DFT results

Within PBEsol, F4KTi (P4/mmm) is found to have a unit-cell volume (Z = 1) of 98.16 Å³.
Ca2La2N3 (R-3m) was studied in r2SCAN, where its unit-cell volume (hexagonal axes, 21 atoms) equals 447.3 Å³.
Within HSE06, LaNiP2Rh (I-4m2) is found to have a unit-cell volume (10 atoms) of 158.9 Å³.
Within PBEsol, Au5Zn (P-62m) is found to have a unit-cell volume of 100.6 Å³, a number of formula units Z of 1 and a volume per atom of 16.76 Å³.
Nb2Pd3Pt3 (Pmmm) was studied in r2SCAN, where its unit-cell volume equals 123.6 Å³, its number of formula units Z equals 1 and its volume per atom equals 15.45 Å³.
Within HSE06, AlIrRhTi (Imm2) is found to have a unit-cell volume (8 atoms) of 111.9 Å³.
CaCrO6Y2 (R-3) was studied in MACE-MPA-0 (machine-learned potential), where its unit-cell volume (hexagonal axes, Z = 3) equals 391.8 Å³.
PrCuS2 (P21/c) was studied in r²SCAN+rVV10, where its unit-cell volume (16 atoms) equals 319.7 Å³.
caesium iodate (I4cm) was studied in r2SCAN, where its unit-cell volume equals 824.0 Å³ and its number of formula units Z equals 8.
Within PET-OMat-S+D3(BJ) (machine-learned potential), BaCdSbF (P4/nmm) is found to have a unit-cell volume of 204.2 Å³ and a number of formula units Z of 2.
Within vdW-DF-C09, O2SrZr (R3m) is found to have a unit-cell volume (hexagonal axes, 12 atoms) of 223.0 Å³.
Within r2SCAN, PdPt2Ti (P4/mmm) is found to have a unit-cell volume (Z = 1) of 59.80 Å³.
Au4Br2ClN3 (C2) was studied in PBE, where its unit-cell volume (Z = 2) equals 416.0 Å³.
Within PBEsol, Ba2CdWO6 (I4/m) is found to have a unit-cell volume of 287.0 Å³ and a number of formula units Z of 2.
Within LDA, CsGaHg2Se4 (I222) is found to have a unit-cell volume (Z = 2) of 474.4 Å³.
Within r2SCAN, Ag4AlLa5 (P4/mmm) is found to have a unit-cell volume (10 atoms) of 277.4 Å³.
LiRbTe3U (P2_1/m) was studied in r²SCAN+rVV10, where its unit-cell volume (Z = 2) equals 430.4 Å³ and its volume per atom equals 35.87 Å³.
Within r²SCAN+rVV10, NaHSO4·H2O (Cc) is found to have a unit-cell volume of 413.6 Å³, a number of atoms in the cell of 40 and a volume per atom of 10.34 Å³.
H12MnO12V3 (P1) was studied in r²SCAN+U+rVV10, where its unit-cell volume (28 atoms) equals 209.7 Å³.
Hg2InAlCl4 (Cm) was studied in PET-OMat-S (machine-learned potential) (remark: doubtful: it relaxed to a cell whose proportions differ from the given one's by over 8%), where its unit-cell volume (16 atoms) equals 587.5 Å³.
spinel magnesium orthogermanate was studied in vdW-DF2, where its unit-cell volume (Z = 8) equals 599.7 Å³.
Within r²SCAN+U, Eu2NiMnO6 (P21/c) is found to have a unit-cell volume of 222.6 Å³ and a number of atoms in the cell of 20.
CoCu4Nb (F-43m) was studied in MS-B86bl, where its unit-cell volume equals 293.4 Å³ and its number of atoms in the cell equals 24.
Ir2Nb5Ta (I4/mmm) was studied in MS-PBEl, where its unit-cell volume (16 atoms) equals 269.6 Å³.